Simulation summary

Crystal; Symmetry; Functional; Result
Si3C; R3m; MACE-MPA-0 (machine-learned potential); "cell volume (hexagonal axes) 176.1 Å³; number of formula units Z 3"
MoNbTi2; Pmmm; r²SCAN; "unit cell volume (Z = 1) 66.64 Å³; volume per atom 16.66 Å³"
Zn2Ge3Sn3O8; P4mm; rev-vdW-DF2; "volume of the unit cell 259.0 Å³; number of atoms in the cell 16"
Zr3Co8Al; R3m; EAM (force field); "unit cell volume (hexagonal axes) 493.2 Å³; number of formula units Z 3"
CdPbCaO2ICl; Cm; MS-B86bl; unit cell volume (Z = 2) 346.0 Å³
NiAcC2; P4_1; r²SCAN; "cell volume V 238.4 Å³; number of formula units Z 4; volume per atom 14.90 Å³"
RbAlTiO4; Pna21; r²SCAN; "unit cell volume 477.1 Å³; number of atoms in the cell 28"
GaAlPd5Ca; Cmcm; PET-OMat-S (machine-learned potential); cell volume V (32 atoms) 519.9 Å³
PbAgSF; P4/nmm; r²SCAN+rVV10; "unit cell volume 149.0 Å³; number of atoms in the cell 8"
Cu2N2C2SO; Pm; rev-vdW-DF2; volume of the unit cell (8 atoms) 125.3 Å³
SrLu2NiO5; Pnma; r²SCAN; "unit cell volume (36 atoms) 453.6 Å³; volume per atom 12.60 Å³"
Cu2CaSrO4; I4/mmm; PET-OMAD-S (machine-learned potential); "cell volume V 196.0 Å³; number of formula units Z 2"
NiInSr2O5; Ima2; PBE+U; "unit cell volume 514.8 Å³; number of formula units Z 4; volume per atom 14.30 Å³"
FeMnPBr; Pmm2; rVV10; "unit cell volume (4 atoms) 74.40 Å³; volume per atom 18.60 Å³"
HgBeS2; I-42d; PBEsol; "volume of the unit cell 301.3 Å³; number of formula units Z 4"
VOF (vanadium(III) oxyfluoride); Pna2_1; r²SCAN+rVV10; volume of the unit cell (Z = 4) 127.3 Å³